When GaTcSc (Imma) is calculated with r2SCAN, the unit cell volume is 200.8 Å³, the number of atoms in the cell is 12 and the volume per atom is 16.73 Å³.
When Al4GaP5 (R3m) is calculated with PET-OMat-S (machine-learned potential), the unit cell volume (hexagonal axes) is 626.4 Å³ and the number of formula units Z is 3.
When Zn2CdSSe2 (Cm) is calculated with PET-OMat-S (machine-learned potential), the unit cell volume is 291.5 Å³ and the number of atoms in the cell is 12.
We ran mBEEF on CuAu2Mo (P4/mmm) and found that its unit cell volume (4 atoms) is 59.75 Å³.
When TiPtS4 (P-3m1) is calculated with HSE06+D3(BJ), the unit cell volume is 107.9 Å³ and the number of atoms in the cell is 6.
When Ba3Sr2Pt (Immm) is calculated with SevenNet-l3i5 (machine-learned potential), the unit cell volume is 655.5 Å³, the number of formula units Z is 2 and the volume per atom is 54.62 Å³.
When ZnK2Se2 (Ibam) is calculated with MACE-MPA-0+D3(BJ) (machine-learned potential), the unit cell volume is 571.2 Å³ and the number of formula units Z is 4.
We ran PBEsol on InBaP (P6_3/mmc) and found that its unit cell volume (6 atoms) is 171.1 Å³ and its volume per atom is 28.52 Å³.
We ran HSE06 on Sn5CoLa (P4/mmm) and found that its unit cell volume is 165.9 Å³ and its number of formula units Z is 1.
We ran HSE06 on GaCo2Ge (Fm-3m) and found that its unit cell volume (16 atoms) is 190.2 Å³.
We ran PBE on AgMnO2 (C2/m) and found that its unit cell volume (8 atoms) is 102.9 Å³ and its volume per atom is 12.86 Å³.
We ran Stillinger-Weber (force field) on Zn3SSeTe (Cm) and found that its unit cell volume is 285.2 Å³, its number of atoms in the cell is 12 and its volume per atom is 23.77 Å³.